DFT results

We ran r2SCAN on LiEu2Al(CN2)4 [C2/c] and found that its formation energy per atom is -0.79 eV atom⁻¹. We ran r2SCAN on rhombohedral Sm2Mn2Fe15 [R-3m, No. 166] and found that its formation energy per atom is 0.06 eV atom⁻¹. We ran HSE06 on tetragonal YTa2Ni2 [I4/mmm, No. 139] and found that its formation energy per atom is 0.01 eV atom⁻¹. We ran PBEsol on tetragonal BaCu3Si [P4/nmm, No. 129] and found that its formation energy per atom is -0.14 eV atom⁻¹. We ran r²SCAN+rVV10 on triclinic C20H10O4 [P-1, No. 2] and found that its formation energy per atom is -0.09 eV atom⁻¹. We ran r2SCAN on orthorhombic CaAu2SiS4 [I222, No. 23] and found that its formation energy per atom is -0.90 eV atom⁻¹. We ran r²SCAN+U on trigonal Ni4Ta2O9 [P-3c1, No. 165] and found that its formation energy per atom is -2.15 eV atom⁻¹. We ran r2SCAN on rhombohedral TiMo4Co3 [R-3m, No. 166] and found that its formation energy per atom is 0.03 eV atom⁻¹. When Sc5Y3N8 [R-3m] is calculated with BEEF-vdW (remark: doubtful: it includes the strain energy of another functional's geometry), the formation energy per atom is -1.78 eV atom⁻¹. We ran r²SCANh on monoclinic Li3Mo4O5N3 [C2/m, No. 12] and found that its formation energy per atom is -1.64 eV atom⁻¹. We ran PBEsol on orthorhombic SrInSn4 [Cmmm, No. 65] and found that its formation energy per atom is -0.21 eV atom⁻¹. We ran r2SCAN on Gd2Sc2Tl2O [I4/mmm] and found that its formation energy per atom is -1.28 eV atom⁻¹. When Pb4As2S6ICl [Pmn21] is calculated with r²SCAN+rVV10, the formation energy per atom is -0.60 eV atom⁻¹. When monoclinic Ca3AuSb [P2_1/m, No. 11] is calculated with r²SCAN+rVV10, the formation energy per atom is -0.89 eV atom⁻¹. We ran r2SCAN on Ti2V4Zn3N3 [C2/c] and found that its formation energy per atom is -0.92 eV atom⁻¹. When tetragonal Ti3Co2Cu [P4/mmm, No. 123] is calculated with LDA (remark: doubtful: it includes the strain energy of another functional's geometry), the formation energy per atom is -0.31 eV atom⁻¹. We ran LDA on orthorhombic Ba2Cu3O5 [Cmmm, No. 65] (remark: doubtful: it includes the strain energy of another functional's geometry) and found that its formation energy per atom is -1.73 eV atom⁻¹. We ran HSE06 on orthorhombic Rb2Li2ZrSe4 [C222, No. 21] and found that its formation energy per atom is -1.46 eV atom⁻¹. We ran r²SCAN+rVV10 on monoclinic Ba2AlSe3 [C2/m, No. 12] and found that its formation energy per atom is -1.82 eV atom⁻¹. We ran r2SCAN on cubic ScRu2Ge [Fm-3m, No. 225] and found that its formation energy per atom is -0.56 eV atom⁻¹. We ran LDA on tetragonal CdSnO2 [I-42d, No. 122] (remark: doubtful: it includes the strain energy of another functional's geometry) and found that its formation energy per atom is -1.19 eV atom⁻¹. We ran r2SCAN on LaTa2Ge2 [I4/mmm] and found that its formation energy per atom is -0.59 eV atom⁻¹. We ran r2SCAN on tetragonal EuNi2Si2 [I4/mmm, No. 139] and found that its formation energy per atom is -0.69 eV atom⁻¹. When monoclinic RbLiWBr6 [C2/c, No. 15] is calculated with r²SCAN+U+rVV10, the formation energy per atom is -1.14 eV atom⁻¹.